DFT results

ScBi3Sb2Te9 (space group P3m1) by DFT (LDA) → conventional cell volume (Z = 1) 471.1 Å³
HfCr5Ga2 (space group P-4m2) by DFT-PBEsol → conventional cell volume 103.4 Å³, number of formula units Z 1, volume per atom 12.93 Å³
CuSe₂ (space group P6₃/mmc, #194) by r2SCAN+SOC → conventional cell volume (Z = 2) 124.3 Å³
TmNiGe3 (space group Cmmm) by DFT-r2SCAN → conventional cell volume 348.8 Å³, number of atoms in the cell 20